First-principles data

Formula	Symmetry	Method	DOS at E_F [per eV per atom]
orthorhombic Ga3La2	No. 63	DFT (r2SCAN)	0.47
Ba6Sr2Mg	C2/m	DFT (r2SCAN)	0.69
hexagonal Ga2NiTi6	No. 189	DFT (r2SCAN)	0.55
tetragonal Ag4Au4Bi	No. 139	DFT (r2SCAN)	0.31
cubic FeNiTi4	No. 216	DFT (r2SCAN)	0.55
orthorhombic AlRu6Sc5	No. 71	DFT (r2SCAN)	0.78
Au4Sn2Bi3	C2/m	r2SCAN+rVV10	0.44
SrLa4Ag5	P4/mmm	DFT (r2SCAN)	0.73